With r2SCAN+rVV10, we obtain for amorphous Hf65Ti35 oxide (remark: a learned potential made the glass; this method failed its lab check; its conductivities tend to be low) a Allen-Feldman thermal conductivity (600 K) of 1.08 W/(m K).

With r2SCAN+rVV10, we obtain for amorphous Si0.61Bi0.39Ox (remark: a learned potential made the glass; this method failed its lab check; its conductivities tend to be low) a Allen-Feldman thermal conductivity (100 K) of 0.267 W/(m K), a Allen-Feldman thermal conductivity (150 K) of 0.346 W/(m K), a Allen-Feldman thermal conductivity (200 K) of 0.402 W/(m K), a Allen-Feldman thermal conductivity (250 K) of 0.445 W/(m K), a Allen-Feldman thermal conductivity (400 K) of 0.524 W/(m K) and a Allen-Feldman thermal conductivity (500 K) of 0.554 W/(m K).

With r2SCAN+rVV10, we obtain for amorphous In–Ge–Se (20 at.% In, 37 at.% Ge and 43 at.% Se) (remark: a learned potential made the glass; this method failed its lab check; its conductivities tend to be low) a Allen-Feldman thermal conductivity (100 K) of 0.198 W/(m K), a Allen-Feldman thermal conductivity (150 K) of 0.213 W/(m K), a Allen-Feldman thermal conductivity (200 K) of 0.220 W/(m K), a Allen-Feldman thermal conductivity (250 K) of 0.223 W/(m K), a Allen-Feldman thermal conductivity (400 K) of 0.226 W/(m K) and a Allen-Feldman thermal conductivity (500 K) of 0.227 W/(m K).

With r2SCAN+rVV10, we obtain for amorphous TiMgOx (Ti:Mg = 88:12) (remark: a learned potential made the glass; this method failed its lab check; its conductivities tend to be low) a Allen-Feldman thermal conductivity (100 K) of 0.568 W/(m K), a Allen-Feldman thermal conductivity (150 K) of 0.842 W/(m K), a Allen-Feldman thermal conductivity (200 K) of 1.04 W/(m K), a Allen-Feldman thermal conductivity (250 K) of 1.18 W/(m K), a Allen-Feldman thermal conductivity (400 K) of 1.40 W/(m K) and a Allen-Feldman thermal conductivity (500 K) of 1.47 W/(m K).

Calculations on amorphous Ta0.51Si0.35Hf0.14Ox with r2SCAN+rVV10 (remark: a learned potential made the glass; the cells have voids; this method failed its lab check; its conductivities tend to be low) yield a Allen-Feldman thermal conductivity (600 K) of 0.716 W/(m K).

Calculations on amorphous Al0.71Ti0.29Ox with r2SCAN+rVV10 (remark: a learned potential made the glass; this method failed its lab check; its conductivities tend to be low) yield a Allen-Feldman thermal conductivity (100 K) of 0.547 W/(m K), a Allen-Feldman thermal conductivity (150 K) of 0.862 W/(m K), a Allen-Feldman thermal conductivity (200 K) of 1.10 W/(m K), a Allen-Feldman thermal conductivity (250 K) of 1.28 W/(m K), a Allen-Feldman thermal conductivity (400 K) of 1.58 W/(m K) and a Allen-Feldman thermal conductivity (500 K) of 1.68 W/(m K).

With r2SCAN+rVV10, we obtain for amorphous AlSiOx (Al:Si = 82:18) (remark: a learned potential made the glass; this method failed its lab check; its conductivities tend to be low) a Allen-Feldman thermal conductivity (100 K) of 0.532 W/(m K), a Allen-Feldman thermal conductivity (150 K) of 0.839 W/(m K), a Allen-Feldman thermal conductivity (200 K) of 1.08 W/(m K), a Allen-Feldman thermal conductivity (250 K) of 1.25 W/(m K), a Allen-Feldman thermal conductivity (400 K) of 1.55 W/(m K) and a Allen-Feldman thermal conductivity (500 K) of 1.65 W/(m K).

With r2SCAN+rVV10, we obtain for amorphous Si86Zr14 oxynitride with 66% N (remark: a learned potential made the glass; this method failed its lab check; its conductivities tend to be low) a Allen-Feldman thermal conductivity (100 K) of 0.415 W/(m K), a Allen-Feldman thermal conductivity (150 K) of 0.648 W/(m K), a Allen-Feldman thermal conductivity (200 K) of 0.829 W/(m K), a Allen-Feldman thermal conductivity (250 K) of 0.966 W/(m K), a Allen-Feldman thermal conductivity (400 K) of 1.21 W/(m K) and a Allen-Feldman thermal conductivity (500 K) of 1.30 W/(m K).